Calculated properties

CuGaF5 in Immm; HSE06; calculated bandgap: 4.7 eV
Ir₄Nb₅Rh in P4/mmm; PBEsol; E_form: -0.5 eV/atom
Li₂N₂Nb in P3̄m1; r2SCAN+D4; K0: 153 GPa
GaSn₂Ti₃Zr₃ in P6̄2m; optB88-vdW; calculated bandgap: 0.0 eV